Simulation summary

crystal	space group	case	method	remark	result
AgIn5	Cmmm	-	r2SCAN meta-GGA	-	L* 96; a* value 0.00; colour coordinate b* 0.00; C* 0.00
CsLuO2	P63/mmc, no. 194	-	rMS-RPBEl	-	V/N 18.2 Å^3/atom
Mg3HgS4	P-43m	Hg vacancy	r2SCAN with HSE06 band edges	further charges may be stable	ZPL of the conduction-band-to-defect transition (initial charge state -1) 1.11 eV; structural relaxation energy after a defect of charge -1 captures an electron 0.55 eV; mean energy of the phonons coupled to electron capture by a center of charge -1 34 meV; lower bound on the Huang–Rhys factor S for electron capture in charge state -1 16.1; classical CC-diagram barrier to nonradiative electron trapping by a defect of charge -1 0.15 eV; E_em (radiative e⁻ capture, initial charge -1) 0.57 eV
Rh2NiGe	Fmmm, no. 69	-	r2SCAN meta-GGA	-	Θ_CW 169 K
antarcticite (CaCl2·6H2O)	-	conduction electrons	HSE06 with spin–orbit coupling	-	thermopower S with 1e+18 carriers/cm³ at room temperature -393 μV/K; thermopower S with 1e+19 carriers/cm³ at room temperature -203 μV/K; thermopower S with 1e+20 carriers/cm³ at room temperature -64 μV/K
Zr4CuAg	P4/mmm, no. 123	-	r2SCAN meta-GGA	-	Bader partial charge averaged over Cu sites -1.28 e; Bader partial charge averaged over Ag sites -1.17 e
Ti3Sn	Pm-3n, no. 223	-	r2SCAN meta-GGA	-	magnetization 0.56 T; spin polarisation P(E_F) -2 %
a-SiAlTiOx (Si:Al:Ti = 50:40:10)	-	-	r2SCAN+rVV10	a learned potential made the glass	harmonic heat capacity at 100 K 0.255 J g⁻¹ K⁻¹; harmonic heat capacity at 150 K 0.412 J g⁻¹ K⁻¹; harmonic heat capacity at 200 K 0.545 J g⁻¹ K⁻¹; harmonic heat capacity at 250 K 0.656 J g⁻¹ K⁻¹; harmonic heat capacity at room temperature 0.746 J g⁻¹ K⁻¹; harmonic heat capacity at 400 K 0.878 J g⁻¹ K⁻¹